Simulation summary

Q: What does r2SCAN+rVV10 give for HoCsS2 in R-3m?
A: The in-plane electron effective mass m*ab is 0.43 m_e and the conduction-band effective mass along c is 0.55 m_e.

Q: What does r2SCAN+rVV10 give for Cr5FrTe8 in C2/m?
A: The magnetization M is 1.1 μ_B/atom.